Simulation summary

According to r²SCAN+rVV10, monoclinic Y6Bi3SbSe2 (C2/m, #12) has a formation energy relative to the convex hull of 15 meV per atom, a cohesive energy of 4.97 eV atom⁻¹, an electronic density of states at the Fermi level N(EF) of 0.31 per eV per atom, an unrenormalized Sommerfeld coefficient γ0 of 8.9 mJ/(mol K²), a crystal density of 7.03 g cm⁻³ and a formation energy with SOC of -1.463 eV atom⁻¹.
At the r²SCAN level, monoclinic Ca4AuGa (C2/c, #15) shows a formation energy relative to the convex hull of 55 meV per atom, a cohesive energy of 2.91 eV atom⁻¹, an electronic density of states at the Fermi level N(EF) of 0.70 per eV per atom, an unrenormalized Sommerfeld coefficient γ0 of 9.96 mJ/(mol K²), a crystal density of 3.79 g cm⁻³ and a formation energy with SOC of -0.480 eV atom⁻¹.
At the r²SCAN level, monoclinic Ca6Pt2O (P21/c, #14) shows a formation energy relative to the convex hull of 62 meV per atom, a cohesive energy of 4.19 eV atom⁻¹, an electronic density of states at the Fermi level N(EF) of 0.32 per eV per atom, an unrenormalized Sommerfeld coefficient γ0 of 6.84 mJ/(mol K²), a crystal density of 4.71 g cm⁻³ and a formation energy with SOC of -1.206 eV atom⁻¹.
According to r²SCAN, tetragonal Eu2H5 (I41/amd, #141) has a formation energy relative to the convex hull of 0.0 meV per atom, a cohesive energy of 2.88 eV atom⁻¹, an electronic density of states at the Fermi level N(EF) of 0.83 per eV per atom, an unrenormalized Sommerfeld coefficient γ0 of 13.65 mJ/(mol K²) and a crystal density of 6.33 g cm⁻³.
According to r²SCAN, monoclinic Ca2Ru2Ga2C (C2/m, #12) has a formation energy relative to the convex hull of 0.0 meV per atom, a cohesive energy of 4.72 eV atom⁻¹, an electronic density of states at the Fermi level N(EF) of 0.58 per eV per atom, an unrenormalized Sommerfeld coefficient γ0 of 9.52 mJ/(mol K²) and a crystal density of 5.59 g cm⁻³.
At the PET-MAD, harmonic, at constant volume, on a structure that the potential relaxed and DFT didn't level, monoclinic Sn3SiO5 (C2, #5) shows a constant-volume heat capacity CV at 298 K (MLIP, harmonic approximation) of 175.5 J/(mol K).
At the r²SCAN level, orthorhombic HfNbRu2 (Pmma, #51) shows a formation energy relative to the convex hull of 52 meV per atom, a cohesive energy of 6.88 eV atom⁻¹, an electronic density of states at the Fermi level N(EF) of 0.71 per eV per atom, an unrenormalized Sommerfeld coefficient γ0 of 6.72 mJ/(mol K²), a crystal density of 12.06 g cm⁻³ and a formation energy with SOC of -0.540 eV atom⁻¹.
According to r²SCAN, orthorhombic CaNi5Zn7 (Imm2, #44) has a formation energy relative to the convex hull of 31 meV per atom, a cohesive energy of 2.99 eV atom⁻¹, an electronic density of states at the Fermi level N(EF) of 0.38 per eV per atom, an unrenormalized Sommerfeld coefficient γ0 of 11.8 mJ/(mol K²) and a crystal density of 7.48 g cm⁻³.
At the r²SCAN+rVV10, harmonic, at constant volume level, NaBiSe2 (R-3m) shows a harmonic vibrational heat capacity at 298 K calculated with r2SCAN of 97.2 J/(mol K).
According to r²SCAN, Sc2Nb4Sn3C3 (C2/c) has a formation energy relative to the convex hull of 4 meV per atom, a cohesive energy of 6.17 eV atom⁻¹, an electronic density of states at the Fermi level N(EF) of 0.44 per eV per atom, an unrenormalized Sommerfeld coefficient γ0 of 12.5 mJ/(mol K²), a crystal density of 7.24 g cm⁻³ and a formation energy with SOC of -0.632 eV atom⁻¹.
According to r²SCAN, orthorhombic HfZr5Ti2 (Immm, #71) has a formation energy relative to the convex hull of 76 meV per atom, a cohesive energy of 5.46 eV atom⁻¹, an electronic density of states at the Fermi level N(EF) of 1.07 per eV per atom, an unrenormalized Sommerfeld coefficient γ0 of 20.16 mJ/(mol K²), a crystal density of 6.96 g cm⁻³ and a formation energy with SOC of 0.064 eV atom⁻¹.
According to r²SCAN, tetragonal CaTaPd6 (P4/mmm, #123) has a formation energy relative to the convex hull of 0.0 meV per atom, a cohesive energy of 4.89 eV atom⁻¹, an electronic density of states at the Fermi level N(EF) of 0.24 per eV per atom, an unrenormalized Sommerfeld coefficient γ0 of 4.64 mJ/(mol K²), a crystal density of 11.09 g cm⁻³ and a formation energy with SOC of -0.559 eV atom⁻¹.